Calculated properties

A (100) slab of cubic Ca3MgO (calcium magnesium oxide) [Pm-3m] was studied in r2SCAN meta-GGA, where its surface energy equals 0.60 J m⁻². cubic Mg-Ti-Ir-Al compound MgTiIrAl (100) [F-43m] (top layer half a plane of TiAl, then MgIr) was studied in r2SCAN meta-GGA, where its surface energy equals 1.96 J m⁻². Within r2SCAN+D4, orthorhombic Ge1 S1 Se1 (001) [Pmmn] is found to have a surface energy of 0.13 J m⁻². orthorhombic Fe-Al compound FeAl6 (101) [Cmcm] (no spin) was studied in r2SCAN meta-GGA, where its surface energy equals 1.28 J m⁻². A (11-1) slab of monoclinic SrRuO3 (SRO) [P2_1/m] (top layer O, then O and Ru) was studied in r2SCAN meta-GGA, where its surface energy equals 1.17 J m⁻². orthorhombic Ba3 Ge1 Mg1 N4 (101) [Pnna] was studied in r2SCAN meta-GGA, where its surface energy equals 0.88 J m⁻². Within r2SCAN meta-GGA, cubic Ru-Hf-Ga compound Ru2HfGa (210) [Fm-3m] is found to have a surface energy of 2.34 J m⁻². Within r2SCAN meta-GGA, the (110) surface of ThRu2 [Fd-3m] is found to have a surface energy of 1.80 J m⁻². Within HSE06 hybrid DFT, the (11-20) surface of YScSe2 [P-3m1] (9.5 Å film) (remark: doubtful: it includes the strain energy of another functional's geometry) is found to have a surface energy of 0.94 J m⁻². Within optB88-vdW, the (110) surface of Zr4PtCu [P4/mmm] (7.0 Å film) (remark: doubtful: it includes the strain energy of another functional's geometry) is found to have a surface energy of 1.90 J m⁻². Within r2SCAN meta-GGA, a (110) slab of tetragonal CoBe2Si3 (cobalt beryllium silicide) [I4cm] (no spin) is found to have a surface energy of 0.81 J m⁻². A (013) slab of orthorhombic BeGaAlO4 (beryllium gallium aluminum oxide) [Imma] was studied in r2SCAN meta-GGA (remark: may be polar), where its surface energy equals 1.63 J m⁻². The (010) surface of HfTi2Cr3Ge3 [Pnma] was studied in r2SCAN meta-GGA, where its surface energy equals 1.89 J m⁻². Within r2SCAN meta-GGA, long-period superstructure epsilon-Cu3Sn (130) (top layer half a plane of Cu2Sn2, then Cu3Sn, 4 Cu and Cu2Sn2) is found to have a surface energy of 1.02 J m⁻². A (001) slab of tetragonal AgIn5Te8 (silver indium telluride) [P-42m] (top layer half a plane of Ag, then 2 Te) was studied in r2SCAN+rVV10, where its surface energy equals 0.28 J m⁻². Within r2SCAN meta-GGA, orthorhombic Sr-Au-In compound SrAuIn4 (100) [Cmcm] is found to have a surface energy of 0.63 J m⁻². A (221) slab of tetragonal AsCl5 (arsenic pentachloride) [P4/nmm] was studied in r2SCAN+rVV10 (remark: perhaps lowered by a distortion), where its surface energy equals 0.16 J m⁻². Within r2SCAN meta-GGA, a (001) slab of tetragonal LaFe2Si2 (lanthanum iron silicide) [I4/mmm] (top layer half a plane of La, then Si) is found to have a surface energy of 1.42 J m⁻². cubic Li-Sc-Au-Al compound LiScAuAl (110) [F-43m] (4.5 Å film) was studied in DFT (PBEsol), where its surface energy equals 1.36 J m⁻². The (111) surface of BiSc3O6 [Ia-3] was studied in r2SCAN meta-GGA, where its surface energy equals 0.71 J m⁻². Within r2SCAN meta-GGA, a (11-20) slab of hexagonal ScFeGe (scandium iron germanide) [P-62m] is found to have a surface energy of 1.63 J m⁻². Within r2SCAN meta-GGA, tetragonal C1 Mo2 Si2 Th1 (001) [P4/mmm] is found to have a surface energy of 1.80 J m⁻². Within r2SCAN meta-GGA, the (0001) surface of Nb5Si3B [P63/mcm] (ending in half a plane of Nb2B over Nb3Si3) is found to have a surface energy of 2.43 J m⁻². A (001) slab of tetragonal Ta3Te2 (tantalum telluride) [I4/mmm] was studied in r2SCAN+rVV10, where its surface energy equals 0.25 J m⁻². A (101) slab of tetragonal Ru5Al4Ge (ruthenium aluminum germanide) [P4/mmm] (top layer half a plane of RuGe, then RuAl) was studied in r2SCAN meta-GGA, where its surface energy equals 2.66 J m⁻². cubic C32 Co8 Cu1 Li7 O32 (111) [P-43m] (no spin) was studied in r2SCAN meta-GGA, where its surface energy equals 0.20 J m⁻². Within r2SCAN meta-GGA, the (11-22) surface of MgAs2O6 [P-31m] is found to have a surface energy of 1.14 J m⁻². A (010) slab of orthorhombic ErMoB4 (erbium molybdenum boride) [Pbam] (top layer B, then B and Er) was studied in r2SCAN meta-GGA, where its surface energy equals 2.91 J m⁻². Within r2SCAN meta-GGA, the (001) surface of Hf5Te [C2/m] is found to have a surface energy of 1.03 J m⁻². Within r2SCAN meta-GGA, the (110) surface of Sr4TiNb3O12 [Im-3m] is found to have a surface energy of 1.48 J m⁻². A (-111) slab of triclinic Ag2BiS3 (silver bismuth sulfide) [P-1] (top layer AgBi, then 2 S) was studied in r2SCAN meta-GGA, where its surface energy equals 0.25 J m⁻². A (101) slab of tetragonal BaSc2As2 (barium scandium arsenide) [I4/mmm] (8.3 Å film) was studied in PET-OMat-S (machine-learned potential), where its surface energy equals 0.74 J m⁻².